Simulation summary

formula & space group & case & method & remark & formation energy from the elements [eV/atom] & experiment \\
\hline
Hg4As2IBr & Pmma & - & r2SCAN+rVV10 & - & -0.19 & - \\
OsIF5 & C2/m & - & DFT-r2SCAN & - & -1.61 & - \\
orthorhombic Ru$_{7}$TiB & #51 & no spin & DFT-r2SCAN & - & -0.09 & - \\
hexagonal C40 titanium disilicide & - & - & DFT-r2SCAN & - & -0.51 & TiSi2 (Fddd): formation enthalpy = -42.9 kcal/mol (298 K) \\
BaLa2PdO5 & P4/mbm & - & DFT-r2SCAN & - & -2.90 & - \\
FeAu(CN)3 & P-1 & - & DFT-r2SCAN & - & 0.45 & - \\
hexagonal WSiC$_{2}$ & #186 & - & DFT-PBE & doubtful: it includes the strain energy of another functional's geometry & 0.29 & - \\
gamma-TiH & P42/mmc & - & DFT-r2SCAN & - & -0.42 & - \\
tetragonal In$_{2}$Ba$_{3}$O$_{5}$F$_{2}$ & #139 & - & DFT-HSE06 & - & -2.58 & - \\
orthorhombic ScYS$_{3}$ & #70 & - & DFT-r2SCAN & - & -2.30 & - \\
monoclinic AlKS$_{2}$ & #15 & no spin & DFT-PBE & - & -1.30 & - \\
orthorhombic Au$_{2}$CsAs & #62 & - & DFT-r2SCAN & - & -0.45 & - \\